orthorhombic Ni8Ga2B (space group Immm, No. 71); r2SCAN; volume per atom: 10.7 Å³ per atom
B1 SrSe; BEEF-vdW; single-crystal elastic constant C33: 88.4 GPa; single-crystal elastic constant C44: 21.4 GPa; single-crystal elastic constant C66: 21.4 GPa
orthorhombic ordered Ba0.75Ca0.25Se (space group Cmmm, No. 65), at 600 K; r²SCAN+rVV10; κL ∥ a (within one 100 nm grain): 1.2 W m⁻¹ K⁻¹; κL along b in a single 100 nm grain: 1.1 W m⁻¹ K⁻¹; phonon thermal conductivity in the c direction inside one 100 nm grain: 1.4 W m⁻¹ K⁻¹
hexagonal Sr3Co(CN)3 (space group P63/m, No. 176); r2SCAN; bulk-to-shear modulus ratio: 2.38; longitudinal elastic wave velocity (vl): 5.24 km s⁻¹; shear wave velocity: 2.72 km s⁻¹; mean sound velocity vm: 3.04 km s⁻¹; Debye temperature TD: 348 K; minimum lattice thermal conductivity: 0.88 W m⁻¹ K⁻¹